With an optimally tuned hybrid (PBE-based), we obtain for Cd2Si2As3P in C2 a tuned share of exact exchange at short range of 24.8 % and a spread of the Wannier function that it's tuned on of 3.51 Å². With an optimally tuned hybrid (PBE-based), we obtain for RbTlS4 in P1 a tuned share of exact exchange at short range of 29.9 % and a spread of the Wannier function that it's tuned on of 2.32 Å². With an optimally tuned hybrid (PBE-based), we obtain for CsPO2N2H4 in P43212 a tuned share of exact exchange at short range of 36.6 % and a spread of the Wannier function that it's tuned on of 2.13 Å². Calculations on wurtzite-kesterite Ag2ZnSiS4 with an optimally tuned hybrid (PBE-based) yield a tuned share of exact exchange at short range of 30.2 % and a spread of the Wannier function that it's tuned on of 2.26 Å². Calculations on CdGe2O5 in P-1 with an optimally tuned hybrid (PBE-based) yield a tuned share of exact exchange at short range of 26.6 % and a spread of the Wannier function that it's tuned on of 0.85 Å².